With SevenNet-0+D3(BJ) (machine-learned potential), we obtain for Ag2Au2Br3Cl5 (P1) a cell volume V of 302.8 Å³ and a number of formula units Z of 1.
Calculations on ordered KC₂N₂I₀.₅Br₀.₅ (C2/m, no. 12) with AM05 yield a unit-cell volume (24 atoms) of 631.4 Å³.
With HSE06, we obtain for FeBaS₂O₈ (P3̄m1, no. 164) a volume of the unit cell (12 atoms) of 175.5 Å³.
With SOGGA, we obtain for CuPrO₃ (R3̄c, no. 167) a unit cell volume (hexagonal axes) of 328.7 Å³ and a number of atoms in the cell of 30.
Calculations on MnNiO₃ (C2/m, no. 12) with HSE06 yield a conventional cell volume (20 atoms) of 206.0 Å³.
With PBEsol, we obtain for Ni₂RuTi₂Si₅ (P4/mmm, no. 123) a cell volume V (Z = 1) of 126.1 Å³.
Calculations on Sc2YN3 (Immm) with r²SCAN yield a unit cell volume (12 atoms) of 150.1 Å³.
Calculations on IrTa₃Si₄ (Pm, no. 6) with PBEsol yield a unit cell volume of 119.3 Å³ and a number of atoms in the cell of 8.